formula	symmetry	case	functional	result
Al₂Cs₂Si₃O₁₀	Fdd2	hole carriers	HSE06+SOC	Seebeck coefficient at 900 K and a carrier concentration of 1e+18 cm⁻³ 788 uV/K; Seebeck coefficient at 900 K and a carrier concentration of 1e+19 cm⁻³ 590 uV/K; Seebeck coefficient at 900 K and a carrier concentration of 1e+20 cm⁻³ 391 uV/K; Seebeck coefficient at 900 K and a carrier concentration of 1e+21 cm⁻³ 194 uV/K
AlMgSc₂	P4/mmm	-	r2SCAN	N(EF) 0.68 per eV per atom
Ir₂Mg₂Si	C2/c	-	r2SCAN	average atomic basin volume of magnesium from Bader analysis 6.2 Å^3; average atomic basin volume of iridium from Bader analysis 31.2 Å^3; average atomic basin volume of silicon from Bader analysis 11.0 Å^3
Au₃Ag₂Mg₂	C2/m	-	r2SCAN	mean interband ε″ (800–2500 nm) 48
ZnIrRuTa	F4̄3m	Ir-193 Moessbauer spectrometry	r2SCAN	iridium isomer shift referenced to metallic iridium 0.26 mm/s; Ir quadrupole splitting 0.00 mm/s
HfZrB2	Amm2	-	MS2	DOS near EF (about ±0.2 eV) 0.607 states/eV per atom; average electron speed at the Fermi level 3.834 10⁵ m/s
Ti₈O₁₃	R3̄	-	HSE06	calculated E_gap 1.8 eV
Zn₃Hg₂S₂Te₃	R3m	-	r2SCAN	volume 28 Å3/atom
Ru2CuPtO8	Immm	-	r2SCAN	DOS near EF (about ±0.4 eV) 0.599 states/eV per atom
TiNb4Mn5	P4/mmm	-	r2SCAN	calculated E_gap 0.0 eV
β-W-type InNb₃(100) surface	-	top layer half a plane of Nb, then Nb₂In	r2SCAN	mean of the two principal surface stresses (tension positive) 2.3 N/m
C15 LuRh2	Fd-3m	(311) surface, ending in half a plane of Rh over Lu	r2SCAN	surface energy σ 2.0 J/m2